Simulation summary

Crystal & Space group & Method & Remark & Result \\
\hline
zinc-blende GeSi & F-43m & r²SCAN with spin–orbit coupling & The undoped crystal's own electrons and holes change the coefficient by 10 μV/K or more up to 10¹⁹ per cm³ at 900 K, and the second set's often at heavier doping and lower temperature too. Those values hang on the gap, and on giving electrons and holes the same relaxation time. r2SCAN usually makes a gap too narrow. HSE06 gives these bands a gap of 1.04 eV & undoped Seebeck coefficient with scattering by density of states (600 K) 264 μV/K; undoped Seebeck coefficient with scattering by density of states (900 K) 159 μV/K \\
Rh3InPbS2 & R-3m & r²SCAN with spin–orbit coupling & The undoped crystal's own electrons and holes change the coefficient by 10 μV/K or more up to 10²¹ per cm³ at 300 K, up to 10²¹ at 600 K and up to 10²¹ at 900 K, and the second set's often at heavier doping and lower temperature too. Those values, of which some even have their sign reversed, hang on the overlap, and on giving electrons and holes the same relaxation time. r2SCAN can close a real gap. HSE06 gives these bands no gap & undoped Seebeck coefficient with scattering by density of states (300 K) 20 μV/K; undoped Seebeck coefficient with scattering by density of states (600 K) 46 μV/K; undoped Seebeck coefficient with scattering by density of states (900 K) 47 μV/K \\
CaRh$_2$Ge$_2$ & #139 & HSE06 with spin–orbit coupling & - & undoped Seebeck coefficient with scattering by density of states (300 K) 1 μV/K; undoped Seebeck coefficient with scattering by density of states (600 K) 2 μV/K; undoped Seebeck coefficient with scattering by density of states (900 K) 3 μV/K \\
Ba$_2$SrSnO & #74 & r²SCAN with spin–orbit coupling & The undoped crystal's own electrons and holes change the coefficient by 10 μV/K or more up to 10¹⁹ per cm³ at 300 K, up to 10²⁰ at 600 K and up to 10²⁰ at 900 K, and the second set's often at heavier doping and lower temperature too. Those values, of which some even have their sign reversed, hang on the overlap, and on giving electrons and holes the same relaxation time. r2SCAN can close a real gap. HSE06 gives these bands no gap & undoped Seebeck coefficient with scattering by density of states (300 K) 4 μV/K; undoped Seebeck coefficient with scattering by density of states (600 K) 25 μV/K; undoped Seebeck coefficient with scattering by density of states (900 K) 28 μV/K \\
half-Heusler ScNiSb & - & HSE06 with spin–orbit coupling & - & undoped Seebeck coefficient with scattering by density of states (300 K) 496 μV/K; undoped Seebeck coefficient with scattering by density of states (600 K) 253 μV/K; undoped Seebeck coefficient with scattering by density of states (900 K) 172 μV/K \\